First-principles data

formula & symmetry & case & functional & remark & E_form [eV/atom] & experiment \\
\hline
Cu₄PdAs & F4̄3m, #216 & - & DFT (PBEsol) & - & 0.06 & - \\
La₄SrBaO₈ & Pmc2₁, #26 & - & r2SCAN meta-GGA & - & -3.43 & - \\
BiLa₆Se₁₂ & R3̄, #148 & - & MACE-MPA-0 (machine-learned potential) & - & -1.61 & - \\
Al₆RhIrW₄ & P3̄m1, #164 & - & DFT-LDA & doubtful: it includes the strain energy of another functional's geometry & -0.31 & - \\
ZnZr₂HfP & Cmc2₁, #36 & - & BLYP & doubtful: it includes the strain energy of another functional's geometry & -0.55 & - \\
CaY2ScSe4 & P2/m & - & r2SCAN meta-GGA & - & -2.01 & - \\
VGaO₄ & Cmcm, #63 & - & r2SCAN+D3(BJ) & - & -2.34 & - \\
V₂O₅ & Cmcm, #63 & - & r2SCAN+rVV10 & - & -2.44 & V2O5 (Pmmn): formation enthalpy -380 kcal/mol (298 K) \\
PuThNa₂F₈ & I4̄m2, #119 & - & r2SCAN+U & - & -3.79 & - \\
Ge3Si5 & Fmm2 & - & r2SCAN+rVV10 & doubtful: it includes the strain energy of another functional's geometry & 0.01 & - \\
Ag₂MgSr₂ & C2/c, #15 & - & r2SCAN meta-GGA & - & -0.25 & - \\
C26H32B2N2P2 & P-1 & - & r2SCAN+rVV10 & - & -0.04 & - \\
Cu₅Au₄Pt & P4/mmm, #123 & - & DFT (PBEsol) & - & -0.08 & - \\
SrAgIn2 & R-3m & - & r2SCAN meta-GGA & - & -0.38 & - \\
rocksalt NaF & Fm3̄m, #225 & - & LAK & - & -3.06 & formation enthalpy -576.5 kJ/mol (rocksalt, 298 K) \\
BiBa₃SbO₈ & R3m, #160 & NM calculation & r2SCANh & - & -2.11 & - \\
ZrSBr & Pmmn, #59 & - & rev-vdW-DF2 & - & -1.62 & - \\
NiY₂SrO₅ & Immm, #71 & - & r2SCAN+U & - & -3.11 & - \\
RuMn₃Nb₂ & P6₃/mmc, #194 & - & r2SCAN meta-GGA & - & -0.15 & - \\
Pb₂O₅Se & C2/m, #12 & - & r2SCAN meta-GGA & - & -1.12 & - \\
Bi₂Pb₅Se₈ & P3̄m1, #164 & - & r2SCAN+rVV10 & - & -0.59 & - \\
SnGa₄Ba₄Se₁₂ & P4̄2₁c, #114 & - & DFT-LDA & - & -1.18 & - \\
K3DyF6 & P21/c & - & r2SCAN meta-GGA & - & -3.59 & - \\
CsYBiH & P3m1 & - & SG4 & - & -0.35 & - \\
ZrCe₂Li₃S₆ & C2/m, #12 & - & r2SCAN meta-GGA & - & -1.92 & - \\
Co₂Zr₈N & C2/m, #12 & - & vdW-DF & doubtful: it includes the strain energy of another functional's geometry & -0.52 & - \\
OsCrPbO₆ & P312, #149 & - & r2SCAN meta-GGA & - & -1.51 & - \\
LiLaTe2 & Pmmn & - & r2SCAN+rVV10 & - & -1.60 & - \\
AuCo₈ & I4/mmm, #139 & - & r2SCAN meta-GGA & - & 0.09 & - \\
TaK₃Se₄ & I4̄3m, #217 & - & r2SCAN+rVV10 & - & -1.30 & - \\
AuScTe₂ & R3̄m, #166 & - & vdW-DF-cx & - & -0.61 & - \\
Nb₂Co₄O₉ & P3̄c1, #165 & - & r2SCAN+U & - & -2.09 & - \\